{"compound": "junction between Si0.46875Ge0.40625Sn0.125 and Ge on Ge(001)", "method": "HSE06+SOC", "calculated bandgap of the second layer [eV]": 0.716}